- CsHS₂O₆F₂ (space group C2/c), holes: r2SCAN+SOC (remark: The holes are so heavy that they may hop rather than move in bands, which the calculation assumes) S at carrier concentration 1e+18 cm⁻³ and T = 600 K 780 μV/K, S at carrier concentration 1e+19 cm⁻³ and T = 600 K 582 μV/K, S at carrier concentration 1e+20 cm⁻³ and T = 600 K 382 μV/K, S at carrier concentration 1e+21 cm⁻³ and T = 600 K 178 μV/K